When Au1 Ba2 Sn1 (P4/mmm) is calculated with r²SCAN, the plasma frequency is 4.00 eV, the rms Fermi velocity is 6.08 ×10⁵ m/s, the resistivity times mean free path is 19.9 ×10⁻¹⁶ Ω m², the lowest plasma frequency is 2.40 eV, the highest plasma frequency is 4.59 eV and the resistivity times mean free path along best axis is 15.3 ×10⁻¹⁶ Ω m². We ran r²SCAN on fluorite-type LuH₂ and found that its plasma frequency is 5.27 eV, its rms Fermi velocity is 7.80 ×10⁵ m/s and its resistivity times mean free path is 13.9 ×10⁻¹⁶ Ω m². We ran r²SCAN on Hf2MnRh (Fm-3m) and found that its plasma frequency is 2.41 eV, its rms Fermi velocity is 3.81 ×10⁵ m/s and its resistivity times mean free path is 35.7 ×10⁻¹⁶ Ω m². When Pt2Cu2ZnGa2 (C2/m) is calculated with r²SCAN, the plasma frequency is 6.28 eV, the rms Fermi velocity is 10.0 ×10⁵ m/s, the resistivity times mean free path is 13.2 ×10⁻¹⁶ Ω m², the lowest plasma frequency is 4.57 eV, the highest plasma frequency is 7.83 eV and the resistivity times mean free path along best axis is 8.75 ×10⁻¹⁶ Ω m². When TiNi5Al2 (I4/mmm) is calculated with r²SCAN, the plasma frequency is 3.26 eV, the rms Fermi velocity is 3.69 ×10⁵ m/s, the resistivity times mean free path is 19.5 ×10⁻¹⁶ Ω m², the lowest plasma frequency is 2.81 eV, the highest plasma frequency is 3.45 eV and the resistivity times mean free path along best axis is 17.2 ×10⁻¹⁶ Ω m². When ZrIrAl5 (P4/mmm) is calculated with r²SCAN, the plasma frequency is 5.35 eV, the rms Fermi velocity is 7.71 ×10⁵ m/s, the resistivity times mean free path is 13.8 ×10⁻¹⁶ Ω m², the lowest plasma frequency is 4.39 eV, the highest plasma frequency is 5.77 eV and the resistivity times mean free path along best axis is 11.9 ×10⁻¹⁶ Ω m². When Ag1 Al1 Cu1 Zn1 (P4mm) is calculated with r²SCAN, the plasma frequency is 7.69 eV, the rms Fermi velocity is 12.9 ×10⁵ m/s, the resistivity times mean free path is 11.2 ×10⁻¹⁶ Ω m², the lowest plasma frequency is 7.27 eV, the highest plasma frequency is 7.89 eV and the resistivity times mean free path along best axis is 10.8 ×10⁻¹⁶ Ω m². We ran r²SCAN on FeRuRhGa (F-43m) and found that its plasma frequency is 4.65 eV, its rms Fermi velocity is 5.49 ×10⁵ m/s, its resistivity times mean free path is 13.1 ×10⁻¹⁶ Ω m² and its spin polarisation of current is 70 %. We ran r²SCAN on F6 In2 Sc1 (P-1) and found that its plasma frequency is 2.93 eV, its rms Fermi velocity is 9.54 ×10⁵ m/s, its resistivity times mean free path is 54.5 ×10⁻¹⁶ Ω m², its lowest plasma frequency is 0.26 eV, its highest plasma frequency is 5.03 eV and its resistivity times mean free path along best axis is 18.5 ×10⁻¹⁶ Ω m². When As1 Pt1 S4 (C2/m) is calculated with r2SCAN+rVV10, the plasma frequency is 1.93 eV, the rms Fermi velocity is 2.28 ×10⁵ m/s, the resistivity times mean free path is 31.9 ×10⁻¹⁶ Ω m², the lowest plasma frequency is 0.94 eV, the highest plasma frequency is 2.98 eV and the resistivity times mean free path along best axis is 14.0 ×10⁻¹⁶ Ω m². We ran r²SCAN on Fe3 Hf2 Mo1 (R-3m) and found that its plasma frequency is 2.93 eV, its rms Fermi velocity is 2.74 ×10⁵ m/s, its resistivity times mean free path is 16.9 ×10⁻¹⁶ Ω m², its lowest plasma frequency is 2.37 eV, its highest plasma frequency is 3.18 eV and its resistivity times mean free path along best axis is 15.1 ×10⁻¹⁶ Ω m². We ran r2SCAN+U on Ba1 Mn4 O8 (I4/m) and found that its plasma frequency is 1.88 eV, its rms Fermi velocity is 2.98 ×10⁵ m/s, its resistivity times mean free path is 42.2 ×10⁻¹⁶ Ω m², its lowest plasma frequency is 0.77 eV, its highest plasma frequency is 3.07 eV and its resistivity times mean free path along best axis is 15.8 ×10⁻¹⁶ Ω m².